CaMoN2 (P63/mmc)
functional: DFT (r2SCAN)
volume of the conventional unit cell: 89.76 Å³
number of atoms in the cell: 8
volume per atom: 11.22 Å³